First-principles data

DFT-HSE06 gives LiZnGe (P63/mmc) a cell volume V of 98.72 Å³ and a number of formula units Z of 2. SevenNet-0 (machine-learned potential) gives LiAuAs2 (C2/m, no. 12) a unit cell volume of 178.4 Å³ and a number of formula units Z of 2. DFT-PBEsol gives Co2AlInO8 (P-1) a unit-cell volume of 115.5 Å³ and a number of formula units Z of 1. DFT-PBEsol predicts that Mg3Pb3S4Se2 (Cm, no. 8) has a cell volume of 542.7 Å³ and a number of formula units Z of 2. MACE-MPA-0 (machine-learned potential) predicts that Be2SeS (P-4m2, no. 115) has a cell volume of 64.55 Å³, a number of formula units Z of 1 and a volume per atom of 16.14 Å³. DFT-r2SCAN gives HgCdSeTe (P3m1) a volume of the unit cell of 259.0 Å³ and a number of formula units Z of 2. DFT-r2SCAN predicts that montebrasite (LiAl(PO4)(OH)) has a volume of the unit cell of 160.7 Å³ and a number of formula units Z of 2. DFT-r2SCAN gives Co2Ni2Zn (I4/mmm, no. 139) a conventional cell volume of 110.6 Å³ and a number of atoms in the cell of 10. DFT-r2SCAN predicts that Fe4Co8Al3P (Pm-3m, no. 221) has a conventional cell volume of 179.7 Å³ and a number of atoms in the cell of 16. PET-OMat-S (machine-learned potential) predicts that Li3Sb (lithium antimonide) (Fm-3m, no. 225) has a unit cell volume (Z = 4) of 281.2 Å³. DFT-r2SCAN gives RbKNaSb (F-43m) a unit cell volume (16 atoms) of 551.2 Å³ and a volume per atom of 34.45 Å³. DFT-r2SCAN gives CaSc2HfO6 (R3, no. 146) a volume of the conventional unit cell (hexagonal axes, Z = 3) of 372.6 Å³. r2SCAN+rVV10 gives Ag2(AsF6)F (Fd-3m, no. 227) a volume of the conventional unit cell (80 atoms) of 1074 Å³. DFT-r2SCAN gives Cs2SbF6 (Fm-3m) a volume of the unit cell (36 atoms) of 781.3 Å³. DFT-r2SCAN predicts that NdMnGe (P4/nmm) has a conventional cell volume of 130.0 Å³, a number of formula units Z of 2 and a volume per atom of 21.67 Å³. DFT-r2SCAN gives Ru2ZrSi (Fm-3m, no. 225) a unit-cell volume of 235.7 Å³ and a number of formula units Z of 4. DFT-r2SCAN predicts that Ni3Ga3Si4 (Im-3m, no. 229) has a unit cell volume (Z = 4) of 539.6 Å³ and a volume per atom of 13.49 Å³. DFT-r2SCAN predicts that SrMgGaSn2 (I-4m2) has a cell volume V (10 atoms) of 272.1 Å³. r2SCAN+rVV10 predicts that Mn2RuAl3 (P4/mmm) has a cell volume V of 80.79 Å³ and a number of formula units Z of 1. DFT-r2SCAN gives ZrN (P63/mmc) a cell volume V of 50.23 Å³, a number of formula units Z of 2 and a volume per atom of 12.56 Å³. PET-OMat-S (machine-learned potential) predicts that ScZnInO4 (Imma, no. 74) has a unit cell volume of 356.8 Å³ and a number of atoms in the cell of 28. r2SCAN+rVV10 gives GeF2 (Pbcn) a volume of the conventional unit cell (12 atoms) of 183.4 Å³. DFT-r2SCAN gives LaHgSbO (P4/nmm, no. 129) a conventional cell volume (8 atoms) of 186.1 Å³. SG4 predicts that Sc2MgSi2 (P4/mbm) has a volume of the unit cell (Z = 2) of 182.0 Å³. DFT-r2SCAN predicts that NbRuRhZn (F-43m, no. 216) has a conventional cell volume of 232.3 Å³ and a number of formula units Z of 4. PBE+D3(BJ) gives TaTiSe4 (P-6m2, no. 187) a cell volume V of 123.8 Å³ and a number of formula units Z of 1. vdW-DF-cx predicts that RbF2 (I4/mmm, no. 139) has a volume of the unit cell (Z = 2) of 111.4 Å³. DFT-r2SCAN gives Au3Cu3Sn5Bi (P3m1, no. 156) a conventional cell volume of 255.3 Å³, a number of formula units Z of 1 and a volume per atom of 21.27 Å³. vdW-DF3-opt2 predicts that melilite-type Sr2ZnGe2OS6 has a unit-cell volume (Z = 2) of 543.6 Å³ and a volume per atom of 22.65 Å³. BEEF-vdW gives In4N3P (P3m1, no. 156) a unit-cell volume of 148.9 Å³ and a number of atoms in the cell of 8. DFT-PBE predicts that MoCoSi (Pnma, no. 62) has a volume of the unit cell (12 atoms) of 151.6 Å³. vdW-DF3-opt1 predicts that TaW2C (Cmmm, no. 65) has a unit cell volume (8 atoms) of 112.9 Å³.